Crystal	Space group	System	Theory	Result
LaHf3N4	R-3m, #166	-	r²SCAN, quasi-harmonic to first order	mean linear thermal expansion coefficient at 300 K from r2SCAN 6.8 ppm/K; r2SCAN average linear TEC in the range 300–1000 K 7.83 ppm/K; Grüneisen γ (300 K, r²SCAN) 1.70; constant-volume thermal pressure coefficient at 300 K from the r2SCAN functional 4.44 MPa/K
Mg2Cu2Ga3	C2/m, #12	-	r2SCAN	Cu 3d electron count per atom (filled states) 9.7; occupied Cu 3d band center relative to the Fermi level -3.93 eV; Ga 4s electron count per atom (filled states) 1.3; occupied Ga 4s band center relative to the Fermi level -6.81 eV; Ga 4p electron count per atom (filled states) 2.8; occupied Ga 4p band center relative to the Fermi level -3.74 eV
CeScSb	I4/mmm, #139	-	r²SCAN+rVV10	absolute value of eQV_zz/h at the antimony nucleus 12.0 MHz; max. NQR freq. (Sb) 3.61 MHz
PrAsS	Pnma, #62	-	HSE06	undoped conductivity σ along lattice vector c divided by scattering time τ at 300 K 1.6 ×10¹⁸ per Ω m s; undoped conductivity σ along lattice vector c divided by scattering time τ at 600 K 5.3 ×10¹⁸ per Ω m s; undoped conductivity σ along lattice vector c divided by scattering time τ at 900 K 9.1 ×10¹⁸ per Ω m s
Ba2Cu2Cd2Te5	P1, #1	at 0.5 GPa	PET-OMAD-S (machine-learned potential)	cell volume per atom 30.0 Å3/atom
La2YPt4Ga3	P-4m2, #115	-	r2SCAN	La 5d electron count per atom (filled states) 2.0; occupied La 5d band center relative to the Fermi level -2.66 eV; La 4f electron count per atom (filled states) 0.2; occupied La 4f band center relative to the Fermi level -2.20 eV; Y 4d electron count per atom (filled states) 2.1; occupied Y 4d band center relative to the Fermi level -2.69 eV
P-6m2 WC(10-10) on I-42m Cu2ZnSiTe4(001)	-	-	r²SCAN+rVV10	d_min (film–substrate) 2.06 Å; interface dipole 0.98 eV
Na2YbNb2O7	Imm2, #44	-	HSE06	calculated band-gap energy 0.62 eV